{"formula": "tetragonal CrRuZn", "sg": "No. 107", "xc": "r2SCAN", "antiferromagnetic ordering temperature [K]": 760, "T_ord (mean field) [K]": 1010, "Weiss temperature [K]": 225, "magnon band width [meV]": 364, "maximum spin-wave velocity [km s⁻¹]": 60}
{"formula": "FePdSbO6", "sg": "P-31c", "xc": "r²SCAN+U", "antiferromagnetic ordering temperature [K]": 45, "T_ord (mean field) [K]": 61, "Weiss temperature [K]": -79, "magnon band width [meV]": 7.1, "maximum spin-wave velocity [km s⁻¹]": 4.7, "lowest spin-wave speed c_min [km s⁻¹]": 3.3}
{"formula": "orthorhombic zirconium cobalt (ZrCo)", "sg": "No. 62", "xc": "r2SCAN", "remark": "The state that began with all its spins parallel has lost its moments, and lies 24 meV per spin above this order in r2SCAN, which is far less than parallel spins do in the model. So its spins don't follow the model, and none of these values can be relied on", "antiferromagnetic ordering temperature [K]": 194, "T_ord (mean field) [K]": 256}
{"formula": "pyrochlore Hg2Ni2SF6", "xc": "r²SCAN+U", "antiferromagnetic ordering temperature [K]": 2.8, "T_ord (mean field) [K]": 29, "Weiss temperature [K]": -86, "magnon band width [meV]": 14}
{"formula": "rhombohedral K3PbIrO6", "sg": "No. 167", "xc": "r2SCAN", "antiferromagnetic ordering temperature [K]": 64, "T_ord (mean field) [K]": 175, "Weiss temperature [K]": -173, "magnon band width [meV]": 48, "maximum spin-wave velocity [km s⁻¹]": 41, "lowest spin-wave speed c_min [km s⁻¹]": 8.3}
{"formula": "monoclinic Cu2Pd3O8", "sg": "No. 12", "xc": "r2SCAN", "antiferromagnetic ordering temperature [K]": 79, "T_ord (mean field) [K]": 190, "Weiss temperature [K]": -167, "lowest spin-wave speed c_min [km s⁻¹]": 9.0}
{"formula": "monoclinic KLiFeCl4", "sg": "No. 4", "xc": "r²SCAN+U+rVV10", "antiferromagnetic ordering temperature [K]": 36, "T_ord (mean field) [K]": 70, "Weiss temperature [K]": -75, "magnon band width [meV]": 9.2, "maximum spin-wave velocity [km s⁻¹]": 4.1, "lowest spin-wave speed c_min [km s⁻¹]": 1.2}
{"formula": "orthorhombic KMnScS3", "sg": "No. 63", "xc": "r2SCAN", "antiferromagnetic ordering temperature [K]": 169, "T_ord (mean field) [K]": 392, "Weiss temperature [K]": -518, "magnon band width [meV]": 50, "maximum spin-wave velocity [km s⁻¹]": 29}
{"formula": "triclinic Ba2Mn(AsO4)2", "sg": "No. 2", "xc": "r²SCAN+U", "antiferromagnetic ordering temperature [K]": 1.6, "T_ord (mean field) [K]": 7.1, "Weiss temperature [K]": -7.5, "magnon band width [meV]": 0.75, "maximum spin-wave velocity [km s⁻¹]": 0.59, "lowest spin-wave speed c_min [km s⁻¹]": 0.04}
{"formula": "V2Se9", "sg": "C2/c", "xc": "r2SCAN", "antiferromagnetic ordering temperature [K]": 36, "T_ord (mean field) [K]": 523, "Weiss temperature [K]": -490, "maximum spin-wave velocity [km s⁻¹]": 64}
{"formula": "tetragonal RbLiMnTe2", "sg": "No. 119", "xc": "r2SCAN", "antiferromagnetic ordering temperature [K]": 124, "T_ord (mean field) [K]": 295, "Weiss temperature [K]": -285, "magnon band width [meV]": 33, "maximum spin-wave velocity [km s⁻¹]": 15}
{"formula": "orthorhombic Mg6NiFeO8", "sg": "No. 47", "xc": "r2SCAN", "antiferromagnetic ordering temperature [K]": 417, "T_ord (mean field) [K]": 586, "Weiss temperature [K]": -490, "magnon band width [meV]": 189, "maximum spin-wave velocity [km s⁻¹]": 36}
{"formula": "tetragonal Mg14CoMnO16", "sg": "No. 123", "xc": "r2SCAN", "antiferromagnetic ordering temperature [K]": 55, "T_ord (mean field) [K]": 178, "Weiss temperature [K]": -165, "magnon band width [meV]": 33, "maximum spin-wave velocity [km s⁻¹]": 14, "lowest spin-wave speed c_min [km s⁻¹]": 3.1}